{"compound": "orthorhombic TlAgTi2V2O10", "space_group": "Pna2_1", "method": "r²SCAN+U", "calculated VBM–CBM gap [eV]": 2.55}
{"compound": "Rb2NpS4", "space_group": "I4/mmm", "method": "r²SCAN+rVV10", "energy offset ΔE to the next same-spin valence band [eV]": 0.05}
{"compound": "triclinic CsYIn2I4Br2", "space_group": "P1", "system": "+1% [001] uniaxial strain", "method": "r2SCAN meta-GGA", "remark": "doubtful: this method may have relaxed the cell to another structure than the given one", "average ε_∞": 3.850}
{"compound": "orthorhombic ZnAlIrO4", "space_group": "Imma", "method": "DD-r²SCANH with spin-orbit coupling", "calculated VBM–CBM gap [eV]": 3.28}
{"compound": "YPdGa2Al", "space_group": "I-4m2", "method": "r2SCAN meta-GGA", "modulus of elasticity in shear [GPa]": 48.7, "tensile modulus [GPa]": 127, "Poisson coefficient": 0.30, "mass density [g/cc]": 6.63, "bulk modulus [GPa]": 105, "elastic anisotropy index Aᵁ": 0.08}
{"compound": "monoclinic ZrTiRh2Bi2", "space_group": "Pm", "method": "r2SCAN meta-GGA", "hole effective mass m_h* at 3° from [100] [m₀]": 0.68, "hole effective mass m_h* at 3° from the (001) normal [m₀]": 0.73, "effective mass of holes in the b direction [m₀]": 0.76}
{"compound": "orthorhombic Ca3HgO4", "space_group": "Pmmn", "method": "r²SCAN+rVV10", "mass density [g/cc]": 4.91, "cohesive energy [eV/atom]": 4.81}
{"compound": "O3-NaCoO2", "space_group": "R-3m", "method": "r²SCAN+U shifted to the HSE06 gap", "long-wavelength limit of the optical refractive index n_∞": 2.13, "optical permittivity ε_opt": 4.53, "refractive index at 589 nm": 2.21, "Δn(λ → ∞)": 0.235, "optical anisotropy Δn (589 nm)": 0.267, "ν_d": 19}
{"compound": "Pmmn Ag3Sn(100) on R3m InSe(0001)", "method": "r²SCAN+rVV10", "remark": "this method failed a lab check: work of separation", "work of separation W_sep [J m⁻²]": 0.39}
{"compound": "Ni2Sn2Al", "space_group": "P-3m1", "method": "r²SCAN+rVV10", "DOS within ~0.4 eV of E_F [states/eV per atom]": 0.433}
{"compound": "orthorhombic C3H20N4Te10", "space_group": "Fmm2", "method": "rVV10", "harmonic mean of the directional hole effective masses [m₀]": 1.142}
{"compound": "La2Pd2O5", "space_group": "P42/m", "system": "Pd vacancy", "method": "r²SCAN with HSE06 band edges", "remark": "further charges may be stable", "N_unpaired (q = -1)": 1, "N_unpaired (q = -2)": 0.00}